Computed values

[PET-OMat-S (machine-learned potential)] BaCaBeSb₂ (Cmc2₁): lowest optical phonon frequency at Γ (imaginary shown as negative) = 51.64 1/cm
[rev-vdW-DF2] CdSbAs (P3m1): lowest optical phonon frequency at Γ (imaginary shown as negative) = 83.19 1/cm
[MACE-MPA-0 (machine-learned potential)] TaAu (Pmmn) (remark: doubtful: it relaxed to a cell whose proportions differ from the given one's by over 8%): lowest optical phonon frequency at Γ (imaginary shown as negative) = 67.53 1/cm
[PBEsol] Sr2P2O7 (C2/m), +1.12% shear strain between [001] and [010]: lowest optical phonon frequency at Γ (imaginary shown as negative) = 51.66 1/cm, mean electronic dielectric constant ε∞ = 2.734, static refractive index n(0) averaged over directions = 1.653